Computed values

## La2Ru4ZnGe3 (P-4m2)
MACE-MPA-0 (machine-learned potential) results
lowest optical phonon at the zone centre (negative if imaginary): -28.34 cm⁻¹

## ZrRhNiCu (Pmmm)
HSE06 results
lowest optical phonon at the zone centre (negative if imaginary): 146.6 cm⁻¹

## LiInTe2 (P-3m1)
r2SCAN results
lowest optical phonon at the zone centre (negative if imaginary): 82.10 cm⁻¹

## Ca$_{3}$Cd$_{4}$In$_{2}$ (C2/m)
PET-OMAD-S (machine-learned potential) results
lowest optical phonon at the zone centre (negative if imaginary): 18.69 cm⁻¹

## BaAgN$_{2}$ (P4/mmm)
PBEsol results
lowest optical phonon at the zone centre (negative if imaginary): -187.6 cm⁻¹

## W2GeC (P63/mmc), on the lattice of Nb2GeC
HSE06 results
lowest optical phonon at the zone centre (negative if imaginary): 42.13 cm⁻¹

## InAl3Sb4 (P3m1), +3% biaxial strain in the (11-20) plane
LDA results
lowest optical phonon at the zone centre (negative if imaginary): 34.54 cm⁻¹

## HfSi5C6 (R3), +3% biaxial strain in the (0001) plane
r2SCAN results
lowest optical phonon at the zone centre (negative if imaginary): 123.3 cm⁻¹
mean electronic relative permittivity: 8.027
long-wavelength refractive index (mean over directions): 2.833
birefringence (extraordinary less ordinary index): 0.051

## KNiCl$_{3}$ (Pm-3m)
PBEsol results
remark: not the ground state; doubtful
lowest optical phonon at the zone centre (negative if imaginary): 90.45 cm⁻¹

## VNIBr$_{3}$ (P-1), at the lattice parameters of VNICl$_{3}$
r²SCAN+D3(BJ) results
lowest optical phonon at the zone centre (negative if imaginary): 42.40 cm⁻¹

## MoPt$_{2}$ (Immm)
EAM (force field) results
lowest optical phonon at the zone centre (negative if imaginary): 74.69 cm⁻¹

## RuRhPtAl$_{3}$ (Amm2), (001) in-plane biaxial strain of +3%, no out-of-plane cell relaxation
PET-OMAD-S (machine-learned potential) results
lowest optical phonon at the zone centre (negative if imaginary): 99.98 cm⁻¹

## Ca$_{4}$N$_{2}$ClI (R-3m)
PBEsol results
lowest optical phonon at the zone centre (negative if imaginary): 63.98 cm⁻¹

## InAl$_{2}$NAs$_{2}$ (Immm)
PET-OMAD-S (machine-learned potential) results
lowest optical phonon at the zone centre (negative if imaginary): 22.25 cm⁻¹

## Y$_{6}$C$_{3}$Se$_{2}$S (C2/m), (001) biaxial strain, ε = +1%
PBEsol results
lowest optical phonon at the zone centre (negative if imaginary): 120.7 cm⁻¹

## Ge2Si2C (R3m), +1.2% biaxial strain in the (0001) plane
PBEsol results
lowest optical phonon at the zone centre (negative if imaginary): 48.61 cm⁻¹

## V4PdZn (P4/mmm), on the lattice of V4NiZn
PBEsol results
lowest optical phonon at the zone centre (negative if imaginary): 74.59 cm⁻¹

## Cd3BeS2Te2 (R3m)
PET-OMAD-S (machine-learned potential) results
lowest optical phonon at the zone centre (negative if imaginary): 26.23 cm⁻¹
mean lattice thermal conductivity at 300 K: 3.437 W/(m K)
lattice thermal conductivity across the c axis at 300 K: 4.310 W/(m K)
lattice thermal conductivity along the c axis at 300 K: 1.691 W/(m K)
mean lattice thermal conductivity at 300 K with a single isotope of each element: 3.530 W/(m K)

## γ-TiCu, (110) biaxial strain, ε = +3%
HSE06 results
lowest optical phonon at the zone centre (negative if imaginary): 153.5 cm⁻¹

## WZ InAs, under uniaxial strain of +2% in the [11-20] direction
r2SCAN results
lowest optical phonon at the zone centre (negative if imaginary): 41.95 cm⁻¹

## Ga$_{3}$B$_{2}$As$_{5}$ (R3m)
SevenNet-l3i5 (machine-learned potential) results
lowest optical phonon at the zone centre (negative if imaginary): 41.95 cm⁻¹

## BaGaAs (P3m1), at the lattice parameters of BaGaSb
PBEsol results
lowest optical phonon at the zone centre (negative if imaginary): 87.37 cm⁻¹

## ordered Sn$_{0.1}$Ge$_{0.9}$ (I-4m2)
GFN1-xTB (tight binding) results
lowest optical phonon at the zone centre (negative if imaginary): 37.32 cm⁻¹

## La$_{2}$Ru$_{3}$Pt (R-3m), at the lattice parameters of La$_{2}$Ru$_{3}$Co
r2SCAN results
lowest optical phonon at the zone centre (negative if imaginary): 58.79 cm⁻¹

## LaCo$_{2}$Al$_{2}$B (P4/mmm)
PET-OMat-S (machine-learned potential) results
lowest optical phonon at the zone centre (negative if imaginary): 105.7 cm⁻¹

## BeFeSi (I4mm)
PBEsol results
lowest optical phonon at the zone centre (negative if imaginary): 332.5 cm⁻¹

## CaCu4P2 (R-3m), +1% biaxial strain in the (0001) plane, other dimensions held
r2SCAN results
lowest optical phonon at the zone centre (negative if imaginary): 63.05 cm⁻¹

## Li$_{5}$InO$_{4}$ (P2/m)
SevenNet-l3i5 (machine-learned potential) results
lowest optical phonon at the zone centre (negative if imaginary): 121.4 cm⁻¹

## LiSi$_{2}$As$_{3}$ (Imm2)
HSE06 results
lowest optical phonon at the zone centre (negative if imaginary): 61.96 cm⁻¹

## YVO$_{4}$ (I4$_{1}$/amd), (001) biaxial strain, ε = -4.5%
PBEsol results
lowest optical phonon at the zone centre (negative if imaginary): -80.11 cm⁻¹
mean electronic relative permittivity: 4.470
long-wavelength refractive index (mean over directions): 2.114
birefringence (extraordinary less ordinary index): 0.197
experiment: unstrained YVO4 (I41/amd): size of the birefringence 0.2268 (single crystal, at 589 nm, positive uniaxial); unstrained YVO4 (tetragonal, I41/amd): refractive index 2.1 (single crystal, average index)

## La$_{2}$Ga$_{2}$ZnCd (P-3m1)
PBEsol results
lowest optical phonon at the zone centre (negative if imaginary): -120.7 cm⁻¹

## TaW$_{2}$Mo (C2/m)
PBEsol results
lowest optical phonon at the zone centre (negative if imaginary): 132.9 cm⁻¹
electron-phonon coupling constant λ: 0.185
electrons' mean free path at 300 K: 25.36 nm